Calculated properties

r2SCAN run on CsCu₂Cl₂I (space group P2₁/m, monoclinic) finished: lattice constant a = 7.646 Å, lattice constant b = 5.539 Å, lattice constant c = 8.774 Å, density = 4.376 g/cm³, mean distance to the nearest neighbour = 2.594 Å, β of the conventional cell = 110.8 °
r2SCAN run on RhCu2Al3 (space group P-3m1) finished: density of states within about 0.2 eV of the Fermi level = 0.217 states/eV per atom
r2SCAN run on C1b MnAuSb(111) surface, Mn termination above Au finished: work function = 3.9 eV
r2SCAN+rVV10 with HSE06 band edges run on FePt(001)/ZnSe(110) interface (remark: this method failed a lab check: a barrier's change between two metals on one substrate) finished: electron barrier = 0.562 eV, hole barrier = 1.78 eV
r2SCAN+rVV10 run on Tl3TaSe4 (space group I-43m) finished: shear modulus = 7.7 GPa, Young's modulus = 21.0 GPa, Poisson ratio = 0.36, density = 7.55 g/cm³, hydrostatic bulk modulus = 25.9 GPa, universal anisotropy index = 3.9
HSE03 run on MnNi5Ga6 (space group Immm) (remark: not the ground state) finished: net magnetic moment = 0.3 μB per atom
r2SCAN run on palladium germanide Pd₃Ge₂ (space group Cmcm, orthorhombic) finished: shear modulus = 48 GPa, Young's modulus = 129 GPa
HSE06 run on Pb₇Cl₂F₁₂ (space group P-6, hexagonal) finished: calculated least direct gap = 5.42 eV, calculated band gap with spin-orbit coupling = 4.97 eV, calculated least direct gap with spin-orbit coupling = 5.01 eV
HSE06 run on chalcostibite copper antimony disulfide, substitutional nitrogen on the sulfur site (N_S), site 4c at 0.12 0.25 0.32 finished: transition level above valence band (0/-1) = 0.15 eV, transition level below conduction band (0/-1) = 1.47 eV
r2SCAN with spin–orbit coupling run on strontium calcium nitride SrCa₂N₂ (space group P-3m1, trigonal), electron carriers finished: Seebeck coefficient at 900 K (doping 1e+18 per cm³) = -747 μV/K, Seebeck coefficient at 900 K (doping 1e+19 per cm³) = -550 μV/K, Seebeck coefficient at 900 K (doping 1e+20 per cm³) = -357 μV/K, Seebeck coefficient at 900 K (doping 1e+21 per cm³) = -182 μV/K
PBEsol run on Ca₇Pd₂Au₂ intermetallic (space group Imm2, orthorhombic), (010) slab, 15.2 Å film finished: work function = 3.1 eV
r2SCAN+rVV10 run on Nb₂O₅(100) deposited on rhombohedral LaAlO₃(0001) finished: work of separation = 1.45 J/m², shortest distance across = 2.09 Å, interface dipole = 2.62 eV
r2SCAN run on GdGaAl₂₂Ge₆O₄₈ (space group P1, triclinic) finished: energy above competing phases = 36 meV/atom
r2SCAN run on Ba₂RhPtGa intermetallic (space group P4/nmm, tetragonal) finished: permittivity at 633 nm (ε1) = 4.3, permittivity at 633 nm (ε2) = 10
r2SCAN+SOC run on strontium rhodium aluminum silicide SrRhAl₄Si₂ (space group P4/mmm, tetragonal), substitutional thallium on the aluminum site (Tl_Al), 1 in 16 finished: substitution energy = 1.6 eV
r2SCAN run on K₂GeCl₆ (space group I4/m, tetragonal) finished: lattice constant a = 6.888 Å, lattice constant c = 9.908 Å, density = 2.568 g/cm³, mean distance to the nearest neighbour = 2.534 Å, mean distance from K to its 12 nearest neighbours = 3.469 Å
r2SCAN run on CaIrZnGa intermetallic (space group Cmc2₁, orthorhombic) finished: elastic constant (C44) = 31.8 GPa, elastic constant (C55) = 37.9 GPa, elastic constant (C66) = 25.6 GPa
r2SCAN+rVV10 run on MgCrO4 (space group Cmcm), (111) surface, no spin finished: surface energy = 0.8 J/m²
r2SCAN run on Y₂Sc₄Si₃O₂ (space group I4/mmm, tetragonal) (remark: metallic, and in good metals electrons carry most of the heat) finished: bulk over shear modulus = 1.51, longitudinal sound speed = 7.14 km/s, transverse sound speed = 4.24 km/s, mean sound speed = 4.69 km/s, Debye temperature = 527 K, minimum lattice thermal conductivity = 1.2 W/(m K)
r2SCAN+rVV10 run on cesium potassium arsenide Cs₂KAs (space group P6₃/mmc, hexagonal) finished: rms displacement along one axis at 0 K (Cs) = 0.054 Å, rms displacement along one axis at 0 K (K) = 0.074 Å, rms displacement along one axis at 0 K (As) = 0.056 Å
r2SCAN run on dolomite-type SrSn(BO₃)₂ (space group R-3, rhombohedral), at 600 K finished: cubic forces at classical thermal displacements percent of harmonic = 19, four phonon percent of heat carrying phonons scattering = 13, tunnelling percent of conductivity = 10
r2SCAN run on CuAuSn intermetallic (space group F-43m, cubic), on the lattice of CuInSn finished: mean distance to the nearest neighbour = 2.751 Å, mean distance from the Au site to its 4 nearest neighbours = 2.751 Å
r2SCAN run on lanthanum manganese nitride LaMnN₃ (space group P-1, triclinic) finished: mean electron effective mass = 1.00 electron masses
r2SCAN with HSE06 band edges run on yttrium molybdate (space group Pba2, orthorhombic), oxygen interstitial (Oᵢ) finished: zero phonon line (hole capture at charge -2) = 2.86 eV